Calculations on I4/mcm CuAl2(211) on R-3c LaCuO3(01-12) with r2SCAN+rVV10 yield a work of separation per unit area of 6.44 J m-2, a shortest interatomic distance across the interface of 1.73 Å and a ΔΦ (CuAl2 relative to LaCuO3) of -2.13 eV. With r2SCAN+rVV10, we obtain for BL MgCl2 a separation energy per unit area of 0.17 J m-2, an interlayer sliding stiffness of 9.6 GPa/nm and a vdW gap between facing atomic planes of 3.123 Å. Calculations on Im-3m Li(110) on Pnma Ni2Si(101), fit 4 with r2SCAN+rVV10 yield a work of separation per unit area of 2.35 J m-2, a shortest interatomic distance across the interface of 2.39 Å and a ΔΦ (Li relative to Ni2Si) of -1.69 eV. With r2SCAN+rVV10, we obtain for an orthorhombic Ag2SeO4 (001)/rhombohedral RbHoO2 (0001) stack a work of separation per unit area of 0.49 J m-2, a shortest interatomic distance across the interface of 2.96 Å and a dipole-induced potential shift at the interface of 4.08 eV. With r2SCAN+rVV10, we obtain for a tetragonal Sn (101)/hexagonal AuSn (10-10) stack, fit 2 a work of separation per unit area of 1.04 J m-2, a shortest interatomic distance across the interface of 2.85 Å and a ΔΦ (Sn relative to AuSn) of 0.00926 eV. Calculations on a monoclinic Y2MoO6 (010)/fluorite CaF2 (110) stack, fit 2 with r2SCAN+rVV10 yield a work of separation per unit area of 1.04 J m-2, a shortest interatomic distance across the interface of 2.17 Å and a dipole-induced potential shift at the interface of 2.04 eV. With r2SCAN+rVV10, we obtain for a hexagonal YCu5 (10-10)/hexagonal Mo2GaC (0001) stack a work of separation per unit area of 3.79 J m-2, a shortest interatomic distance across the interface of 2.36 Å and a ΔΦ (YCu5 relative to Mo2GaC) of -0.397 eV. With r2SCAN+rVV10, we obtain for CuAu (101)/ZrSiO4 (101) (remark: this method failed a lab check: a work of adhesion's change between two substrates) an interface separation energy of 0.94 J m-2, a work of adhesion Wad (at most 2γ_metal) of 0.94 J m-2 and an equilibrium contact angle of 109 °.